Computed values

compound & space group & theory & remark & result \\
\hline
orthorhombic SnSiO$_{4}$ & Cmmm & DFT-PBEsol & - & unit cell volume 119.2 Å³; number of formula units Z 2; volume per atom 9.934 Å³ \\
hexagonal La$_{4}$CuGaP$_{2}$F$_{2}$ & P6$_{3}$/mmc & DFT (r2SCAN) & - & unit-cell volume 458.2 Å³; number of atoms in the cell 20 \\
tetragonal BaCa$_{2}$GaO$_{4}$F & I4/mcm & DFT (r2SCAN) & - & unit-cell volume 493.8 Å³; number of atoms in the cell 36 \\
orthorhombic NaGaS$_{2}$ & Pna2$_{1}$ & DFT-PBE & - & unit-cell volume 385.9 Å³; number of formula units Z 4; volume per atom 24.12 Å³ \\
MgCd3S2Te2 & Cm & DFT (r2SCAN) & - & volume of the conventional unit cell 467.4 Å³; number of formula units Z 2 \\
gamma-Si$_{3}$N$_{4}$ & - & PET-MAD-S 1.6 (machine-learned potential) & - & cell volume 461.4 Å³; number of formula units Z 8; volume per atom 8.239 Å³ \\
hexagonal Co$_{4}$MgGe & P$\bar{6}$m2 & DFT-PBE & - & cell volume (6 atoms) 72.84 Å³ \\
rhombohedral ordered In$_{0.5}$Ga$_{0.5}$Te & R3m & DFT (r2SCAN) & - & volume of the conventional unit cell (hexagonal axes, 12 atoms) 414.4 Å³; volume per atom 34.53 Å³ \\
cubic MoAl & Fd$\bar{3}$m & DFT (LDA) & - & unit cell volume (16 atoms) 230.4 Å³ \\
tetragonal CsInS$_{2}$ & I$\bar{4}$m2 & DFT-PBEsol & - & cell volume (Z = 2) 228.0 Å³ \\
rhombohedral NaFeAs$_{2}$O$_{6}$ & R3 & DFT (r2SCAN) & not the ground state & unit cell volume (hexagonal axes, Z = 3) 369.3 Å³ \\
triclinic WOBr$_{4}$ & P1 & rVV10 & - & conventional cell volume (6 atoms) 157.8 Å³ \\
orthorhombic CuAl & Pnma & DFT (r2SCAN) & - & cell volume V 106.1 Å³; number of formula units Z 4; volume per atom 13.26 Å³ \\
C7H8MnO7 & P3221 & r2SCAN+rVV10 & - & unit cell volume (69 atoms) 755.5 Å³ \\
tetragonal HfZr$_{2}$Rh & P4/mmm & hybrid DFT (HSE06) & - & unit cell volume (4 atoms) 80.02 Å³ \\
orthorhombic ZrCuAl & Imma & DFT (r2SCAN) & - & unit cell volume (12 atoms) 194.9 Å³; volume per atom 16.24 Å³ \\
cubic Zr$_{2}$MoPt & Fm$\bar{3}$m & mBEEF & - & unit cell volume (Z = 4) 287.4 Å³ \\
trigonal SnGeSi & P$\bar{3}$m1 & PET-OMAD-S (machine-learned potential) & - & unit cell volume (Z = 2) 152.1 Å³ \\
orthorhombic Rb$_{3}$I$_{2}$Cl$_{3}$ & Cmcm & DFT-PBE & - & volume of the conventional unit cell (Z = 4) 1697 Å³ \\
trigonal BaCHF$_{2}$ & P$\bar{3}$ & r2SCAN+rVV10 & - & unit-cell volume 431.7 Å³; number of atoms in the cell 30 \\
MgCu2SnTe4 & P-42m & PET-MAD-S 1.6 (machine-learned potential) & - & cell volume 240.3 Å³; number of formula units Z 1 \\
rhombohedral PdMg & R$\bar{3}$m & DFT (r2SCAN) & - & cell volume V (hexagonal axes, 6 atoms) 98.27 Å³ \\
hexagonal Ta$_{6}$AlSiC$_{4}$ & P$\bar{6}$m2 & DFT-PBE & - & unit cell volume 158.1 Å³; number of formula units Z 1 \\
Heusler TiNi$_{2}$Ga & Fm$\bar{3}$m & DFT (LDA) & - & cell volume 190.7 Å³; number of atoms in the cell 16 \\